First-principles data

Ga₄Co₅Y₂ (Fmmm) by DFT-r2SCAN → E_hull 145 meV atom⁻¹, cohesive energy per atom 4.21 eV/atom, N(E_F) 0.43 per eV per atom, band-structure Sommerfeld coefficient γ_band 11.1 mJ/(mol K²), calculated density 7.12 g/cm³
Ga₃Ru₄Mn (I4/mmm) by DFT-r2SCAN → E_hull 0.0 meV atom⁻¹, cohesive energy per atom 4.95 eV/atom, N(E_F) 0.70 per eV per atom, band-structure Sommerfeld coefficient γ_band 13.20 mJ/(mol K²), calculated density 10.38 g/cm³
AlNiCoFe (F-43m) by DFT-r2SCAN → E_hull 69 meV atom⁻¹, cohesive energy per atom 4.79 eV/atom, N(E_F) 0.46 per eV per atom, band-structure Sommerfeld coefficient γ_band 4.36 mJ/(mol K²), calculated density 7.12 g/cm³
AgCu₃Ca₂As₄ (P-4m2) by DFT-r2SCAN → E_hull 48 meV atom⁻¹, cohesive energy per atom 3.56 eV/atom, N(E_F) 0.31 per eV per atom, band-structure Sommerfeld coefficient γ_band 7.3 mJ/(mol K²), calculated density 6.10 g/cm³
Rh₅ZrSi (P4/mmm) by DFT-r2SCAN → E_hull 62 meV atom⁻¹, cohesive energy per atom 6.05 eV/atom, N(E_F) 0.64 per eV per atom, band-structure Sommerfeld coefficient γ_band 10.57 mJ/(mol K²), calculated density 10.08 g/cm³
MnFe6Ga6 (Immm) by DFT-r2SCAN → E_hull 0.0 meV atom⁻¹, cohesive energy per atom 3.86 eV/atom, N(E_F) 0.33 per eV per atom, band-structure Sommerfeld coefficient γ_band 10.0 mJ/(mol K²), calculated density 7.53 g/cm³
Sc5Tl6 (Immm) by DFT-r2SCAN → E_hull 41 meV atom⁻¹, cohesive energy per atom 3.25 eV/atom, N(E_F) 0.51 per eV per atom, band-structure Sommerfeld coefficient γ_band 13.2 mJ/(mol K²), calculated density 8.99 g/cm³, formation energy E_f calculated with spin–orbit coupling (SOC) -0.334 eV/atom
Ru₄MnHf₃ (P4/mmm) by DFT-r2SCAN → E_hull 27 meV atom⁻¹, cohesive energy per atom 6.59 eV/atom, N(E_F) 0.44 per eV per atom, band-structure Sommerfeld coefficient γ_band 8.24 mJ/(mol K²), calculated density 12.8 g/cm³, formation energy E_f calculated with spin–orbit coupling (SOC) -0.659 eV/atom